Calculated properties

compound; symmetry; theory; ΔE_hull [meV per atom]; cohesive energy per atom [eV/atom]; volumetric mass density [g/cm³]; heat of formation with spin-orbit effects included [eV/atom]
Na2RhTeO6; R3; r²SCAN; 6; 4.06; 4.94; -1.366